First-principles data

intermetallic WFeAl in I4mm, no. 107 by DFT-r2SCAN => DOS at EF 0.43 per eV per atom
intermetallic LaAgZn in C2/m, no. 12 by DFT-r2SCAN => DOS at EF 0.69 per eV per atom
ScAg8Zn4 in I4/mmm by DFT-r2SCAN => DOS at EF 0.40 per eV per atom
YScPt4In2 in P-6m2 by DFT-r2SCAN => DOS at EF 0.56 per eV per atom
intermetallic Hf2Pd3 in C2/m, no. 12 by DFT-r2SCAN => DOS at EF 0.44 per eV per atom
intermetallic Sr3Zn2Al4 in C2/m, no. 12 by DFT-r2SCAN => DOS at EF 0.36 per eV per atom
intermetallic HfGa2Al6 in C2/m, no. 12 by DFT-r2SCAN => DOS at EF 0.35 per eV per atom
ordered TiTe0.5Se0.5 in P2_1/c, no. 14 by DFT-r2SCAN => DOS at EF 0.56 per eV per atom
yttrium palladium silicide Y2Pd2Si3 in Cmcm, no. 63 by DFT-r2SCAN => DOS at EF 0.42 per eV per atom
intermetallic MgZr5Zn3 in P6_3/mcm, no. 193 by DFT-r2SCAN => DOS at EF 0.44 per eV per atom
Y4GeSb2Te in P2/m, no. 10 by r2SCAN+rVV10 => DOS at EF 0.15 per eV per atom
NiRh4Ir2Pt2 in C2/m by DFT-r2SCAN => DOS at EF 1.14 per eV per atom
intermetallic CrMnNi2 in I-4m2, no. 119 by DFT-r2SCAN => DOS at EF 1.06 per eV per atom
Hf3Zr3MnTe2 in P-62m by DFT-r2SCAN => DOS at EF 0.52 per eV per atom
GeV2S4 in C2/m, no. 12 by DFT-r2SCAN => DOS at EF 0.14 per eV per atom
intermetallic TiRh6In5 in Cmmm, no. 65 by DFT-r2SCAN => DOS at EF 0.33 per eV per atom
calcium nickel silicide Ca2Ni12Si7 in P-6, no. 174 by DFT-r2SCAN => DOS at EF 0.57 per eV per atom
intermetallic CaAuBi in R3m, no. 160 by r2SCAN+rVV10 => DOS at EF 0.21 per eV per atom
intermetallic CaLa3Ga4 in P4/mmm, no. 123 by DFT-r2SCAN => DOS at EF 0.66 per eV per atom
WAs2 (tungsten diarsenide) in C2/m, no. 12 by DFT-r2SCAN => DOS at EF 0.35 per eV per atom
scandium zirconium phosphide ScZr2P2 in P4/mbm, no. 127 by DFT-r2SCAN => DOS at EF 0.45 per eV per atom
intermetallic HfRhIrAl in I-4m2, no. 119 by DFT-r2SCAN => DOS at EF 0.21 per eV per atom
intermetallic HfTi2Al2 in P4/mbm, no. 127 by DFT-r2SCAN => DOS at EF 0.57 per eV per atom
intermetallic Ni3CuZn4 in I4/mmm, no. 139 by DFT-r2SCAN => DOS at EF 0.29 per eV per atom